Simulation summary

Q: What does AMSET without the carriers' screening of phonons (r2SCAN's bands fitted to HSE06's, with spin-orbit coupling) give for BaCu2SnS4 in P3121?
A: The μ_n at 900 K from AMSET is 43 cm²/Vs, the maximum n-type power factor at 900 K (AMSET) is 4.5 μW/(cm K²), the AMSET thermopower at n = 10¹⁹ cm⁻³ and T = 900 K is -255 μV/K, the peak n-type ZT at 900 K with an assumed lattice thermal conductivity is 0.35, the AMSET electron mobility along the second-best axis at 900 K is 44 cm²/Vs and the intrinsic electron–polar-phonon scattering rate at 900 K is 125.7 per ps.